Computed values

## SrHfO3 in Pnma, (100) surface, ending in 2 O over SrO, from the bulk band edges
HSE06 results
surface EA: 1.45 eV

## Ru(11-20) contact to single-layer WSSe (Se side down)
r2SCAN+rVV10 results
rigid work of separation: 1.436 J/m^2
vertical separation dz at the interface: 2.306 angstrom
work function Φ of the contact: 4.434 eV
shift of the vacuum level caused by the 2D overlayer: 0.570 eV

## tetragonal CdBaSbF in P4/nmm, (102)-oriented surface, CdF termination above Sb, from the bulk band edges
HSE06 results
surface ionization potential: 3.71 eV

## Nb2Te2S in C2/m
PBEsol results
DOS near EF (about ±0.4 eV): 0.384 states/eV per atom

## hexagonal Sn2Ga3PtY3 in P-62m
PBEsol results
elastic stiffness constant C33: 155.7 GPa
elastic stiffness constant C44: 57.51 GPa
VRH Poisson's ratio: 0.316
longitudinal acoustic velocity (polycrystalline average): 3.923 km s⁻¹
isotropic aggregate VS: 2.036 km s⁻¹
ΘD (elastic): 244.1 K

## trigonal Ga6P2BiSb3 in P3m1
r2SCAN results
theoretical bandgap: 0.00 eV

## NiCu3 in R-3m, (10-11) surface, ending in Cu over Cu and Ni
r2SCAN results
work function Φ: 4.65 eV

## orthorhombic Eu5B3O9F in Pnma
r2SCAN shifted to the HSE06 gap results
theoretical excess of the optical onset over the energy gap: 0.22 eV
direct-transition absorption onset at α = 10 × 10⁴ cm⁻¹: 3.12 eV
direct-transition absorption coefficient α(589 nm): 0.00 per μm
η_max of an ideal 0.5 μm thick solar cell (direct transitions only): 12.0 %

## interface of In0.1875Ga0.8125As0.6875Sb0.3125 with GaAs1−xSbx (x = 0.25) on InP(001)
HSE06 + spin-orbit coupling results
ΔEc (GaAs0.75Sb0.25 relative to In0.1875Ga0.8125As0.6875Sb0.3125): 0.0457 eV
ΔEv (In0.1875Ga0.8125As0.6875Sb0.3125 relative to GaAs0.75Sb0.25): -0.0145 eV
theoretical band gap of In0.1875Ga0.8125As0.6875Sb0.3125: 0.569 eV
theoretical band gap of GaAs0.75Sb0.25: 0.600 eV

## tetragonal Cu2Nb3 in I4/mmm
SevenNet-l3i5 (machine-learned potential) results
G_Hill: 40.52 GPa
Young's modulus (Voigt–Reuss–Hill average): 112.8 GPa
elastic stiffness constant C11: 205.4 GPa
elastic stiffness constant C12: 160.6 GPa
elastic stiffness constant C13: 142.9 GPa
elastic stiffness constant C33: 257.2 GPa

## rhombohedral W3HfTl2O12 in R-3m
HSE06 results
theoretical bandgap: 4.00 eV

## monoclinic Ni2CoB2 in C2/m
r2SCAN results
formation energy per atom: -0.27 eV/atom